First-principles data

We ran DFT (r2SCAN) on tetragonal IrSrGe$_3$ (I4mm, no. 107) and found that its energy of formation is -0.58 eV per atom.
When monoclinic yttrium(III) selenide (C2/m, no. 12) is calculated with r²SCAN+rVV10, the mean Bader charge (Y) is 1.96 e and the mean Bader charge (Se) is -1.31 e.
When La3Pd3Ge (Imm2) is calculated with DFT (r2SCAN), the electrons per atom (filled shells, Ge 4s) is 1.4, the band centre from the Fermi level (filled shells, Ge 4s) is -8.46 eV, the electrons per atom (filled shells, Ge 4p) is 2.9 and the band centre from the Fermi level (filled shells, Ge 4p) is -2.30 eV.
When monoclinic ordered PdGe$_{0.5}$Si$_{0.5}$ (P2$_1$/m, no. 11) is calculated with DFT (r2SCAN), the electrons per atom (filled shells, Si 3p) is 2.6 and the band centre from the Fermi level (filled shells, Si 3p) is -4.35 eV.
When trigonal RuBi$_2$Ba$_3$O$_9$ (P-3c1, no. 165) is calculated with DFT (r2SCAN) (remark: has imaginary modes; may be too low, without LO-TO splitting), the highest phonon frequency is 624 cm-1.
When orthorhombic GaAgSc (Imm2, no. 44) is calculated with optB86b-vdW (remark: doubtful: it includes the strain energy of another functional's geometry), the energy of formation is -0.47 eV per atom.
We ran r²SCAN with spin–orbit coupling on p-type carriers in orthorhombic Nb$_2$SrKO$_6$F (Immm, no. 71) and found that its Seebeck coefficient at 600 K (doping 1e+18 per cm³) is 676 μV/K, its Seebeck coefficient at 600 K (doping 1e+19 per cm³) is 478 μV/K, its Seebeck coefficient at 600 K (doping 1e+20 per cm³) is 282 μV/K and its Seebeck coefficient at 600 K (doping 1e+21 per cm³) is 102 μV/K.
We ran r²SCAN+rVV10 with HSE06 band edges on a PtTe$_2$/HfSeS heterobilayer (remark: unreliable, as it has next to no gap) and found that its electron barrier from the lower sheet into the upper is 0.643 eV.
When orthorhombic AlScZnO$_4$ (Imma, no. 74) is calculated with DFT (r2SCAN), the nearest neighbours (Al–O) is 1.91 Å, the nearest neighbours (Zn–O) is 1.96 Å and the nearest neighbours (Sc–O) is 2.07 Å.
When hexagonal Pt$_4$PrB (P6/mmm, no. 191) is calculated with DFT (r2SCAN), the absorption of a small sphere in water (400 to 700 nm) is 14 μm²/μm³ and the absorption of a small sphere in water (700 to 1350 nm) is 3.9 μm²/μm³.
We ran hybrid DFT (HSE06) on orthorhombic HfAg$_2$BaS$_4$ (I222, no. 23) and found that its electronic permittivity is 5.72, its refractive index is 2.39, its birefringence is 0.087, its reflectance below the gap is 0.168 and its electronic polarisability is 28.8 Å³ per formula unit.
We ran r²SCAN with spin–orbit coupling on p-type carriers in tetragonal Cu$_2$CaSi$_2$ (I4/mmm, no. 139) (remark: The undoped crystal's own electrons and holes change the coefficient by 10 μV/K or more up to 10²¹ per cm³ at 300 K, up to 10²¹ at 600 K and up to 10²¹ at 900 K, and the second set's often at heavier doping and lower temperature too. Those values hang on the overlap, and on giving electrons and holes the same relaxation time. r2SCAN can close a real gap) and found that its Seebeck coefficient at 900 K (doping 1e+18 per cm³) is 4 μV/K, its Seebeck coefficient at 900 K (doping 1e+19 per cm³) is 4 μV/K, its Seebeck coefficient at 900 K (doping 1e+20 per cm³) is 4 μV/K and its Seebeck coefficient at 900 K (doping 1e+21 per cm³) is 3 μV/K.